Computed values

HISS predicts that PdAuSn (space group I4mm) has a unit cell volume (6 atoms) of 107.8 Å³. revTPSS predicts that AgSn (space group Pm-3m) has a unit cell volume (Z = 1) of 42.27 Å³. PBEsol gives Ba3La3AsP2Se3 (space group Cm) a unit cell volume (24 atoms) of 745.3 Å³. revPBE gives MgHgSe2 (space group P3m1) a unit cell volume of 118.5 Å³, a number of formula units Z of 1 and a volume per atom of 29.62 Å³. PBE predicts that H4Si4B2O9 (space group P1) has a cell volume V of 517.4 Å³ and a number of formula units Z of 1. r2SCAN gives La2Hf2O7 (space group P21/c) a cell volume V of 714.1 Å³, a number of formula units Z of 4 and a volume per atom of 16.23 Å³. GFN1-xTB (tight binding) gives BN (space group Fmm2) a cell volume V (8 atoms) of 74.28 Å³. PBEsol predicts that rock-salt ZnO (space group Fm-3m) has a unit-cell volume of 77.74 Å³, a number of atoms in the cell of 8 and a volume per atom of 9.717 Å³. r2SCAN predicts that Pt6B2Bi (space group R-3m) has a cell volume (hexagonal axes, Z = 3) of 420.7 Å³. r2SCAN+rVV10 gives NdFeRu (space group Imma) a cell volume V (Z = 4) of 214.7 Å³. OFR2 gives NiAl (space group P213) a volume of the conventional unit cell of 95.48 Å³ and a number of atoms in the cell of 8. r2SCAN+D3(BJ)-ATM gives Al5In2GaAs8 (space group I-4m2) a unit-cell volume (32 atoms) of 763.9 Å³. PBE predicts that TiSnSi2O8 (space group Immm) has a unit cell volume of 235.0 Å³ and a number of formula units Z of 2. r2SCAN gives TlInTeO6 (space group P321) a conventional cell volume of 347.5 Å³ and a number of atoms in the cell of 27. r2SCAN+rVV10 predicts that Ti2Ni2In (space group P42/mnm) has a unit cell volume (Z = 4) of 291.6 Å³. LDA gives Bi2O2Se (space group I4/mmm) a volume of the unit cell of 181.3 Å³, a number of formula units Z of 2 and a volume per atom of 18.13 Å³. HSE06 gives Cs3K3H4F2 (space group C2) a unit cell volume of 633.2 Å³ and a number of formula units Z of 2. MACE-MPA-0 (machine-learned potential) predicts that Co2Pt5NiSi8 (space group Cm) has a conventional cell volume (Z = 2) of 447.7 Å³. r2SCAN+D3(BJ) predicts that γ-GaSe has a unit cell volume (hexagonal axes, Z = 6) of 294.0 Å³. PET-OMat-S (machine-learned potential) gives Cs2LiInCl6 (space group P4/mmm) a unit cell volume (10 atoms) of 306.5 Å³ and a volume per atom of 30.65 Å³. PBE predicts that Ce2ReIr3 (space group P63/mmc) has a cell volume V (12 atoms) of 222.6 Å³. r2SCAN predicts that NaGd2IrS2 (space group P-3m1) has a volume of the unit cell of 138.8 Å³, a number of atoms in the cell of 6 and a volume per atom of 23.14 Å³. r2SCAN gives Ag2VO2(AsO4) (space group P-1) a volume of the conventional unit cell of 261.4 Å³ and a number of atoms in the cell of 20. r2SCAN predicts that Ag2OF (space group Pbam) has a volume of the conventional unit cell of 223.4 Å³ and a number of atoms in the cell of 16. r2SCAN predicts that NiAl5 (space group P-3m1) has a conventional cell volume (Z = 1) of 88.20 Å³. PET-OMAD-S+D3(BJ) (machine-learned potential) gives La2CdPtO6 (space group R-3) a unit cell volume (hexagonal axes, Z = 3) of 403.8 Å³. PBE predicts that SrCaZr2O6 (space group P4/mmm) has a unit-cell volume of 143.6 Å³ and a number of atoms in the cell of 10. r2SCAN+U gives Ba2CaCoV2F14 (space group C2/c) a unit cell volume of 1092 Å³, a number of atoms in the cell of 80 and a volume per atom of 13.65 Å³. HSE06 predicts that La2Er2In2O (space group I4/mmm) has a unit cell volume of 380.2 Å³ and a number of formula units Z of 2. r2SCAN gives La2Mn3O9 (space group P-3m1) a cell volume V (Z = 1) of 159.5 Å³. PET-OMat-S (machine-learned potential) gives SrPdIn2Ga2 (space group Cmc21) a unit-cell volume of 555.5 Å³ and a number of atoms in the cell of 24. r2SCAN predicts that W2Nb (space group Cmmm) has a cell volume (Z = 4) of 197.9 Å³.